DFT results

SrAg6As2 (P4/mmm) by r²SCAN -> volume of the unit cell 180.4 Å³, number of atoms in the cell 9, volume per atom 20.04 Å³
SnBiSe (P3m1) by rVV10 -> volume of the unit cell (6 atoms) 191.4 Å³, volume per atom 31.90 Å³
Hf2TaInC (P4/mmm) by PBEsol -> volume of the unit cell 86.15 Å³, number of formula units Z 1
CrMoC2 (P4/mmm) by MACE-MPA-0 (machine-learned potential) -> volume of the unit cell 37.73 Å³, number of formula units Z 1
Nd2CoNiGa2 (Pmc21) by PBE -> volume of the unit cell (12 atoms) 230.0 Å³, volume per atom 19.17 Å³
CaMg2Bi2 (P-3m1) by SevenNet-l3i5+D3(BJ) (machine-learned potential) -> volume of the unit cell 146.3 Å³, number of atoms in the cell 5
Sc2LiAgSe4 (Ima2) by HSE06 -> volume of the unit cell 686.5 Å³, number of atoms in the cell 32
CsKLi2ZrSe4 (P2) by r²SCAN -> volume of the unit cell (Z = 1) 279.2 Å³
RbOH (Cmc2_1) by r²SCAN+rVV10 -> volume of the unit cell (12 atoms) 183.1 Å³, volume per atom 15.26 Å³
Cu2InGaS4 (I-4) by PET-OMAD-S (machine-learned potential) -> volume of the unit cell 311.9 Å³, number of atoms in the cell 16
D88 Zr5Si3 by LDA -> volume of the unit cell (Z = 2) 294.2 Å³
AgCuCdSnSe3S (P1) by r²SCAN -> volume of the unit cell (8 atoms) 202.4 Å³
NaMnCl4 (Fdd2) by r²SCAN -> volume of the unit cell 1157 Å³, number of atoms in the cell 48
Ba2LaTaO6 (R-3) by PET-OMAD-S (machine-learned potential) -> volume of the unit cell (hexagonal axes) 483.9 Å³, number of atoms in the cell 30, volume per atom 16.13 Å³
Li3PdGa2Al3 (P-62m) by PET-MAD-S 1.6 (machine-learned potential) -> volume of the unit cell (Z = 1) 139.1 Å³
Ba2SrNa (Pmmm) by r²SCAN -> volume of the unit cell 228.1 Å³, number of atoms in the cell 4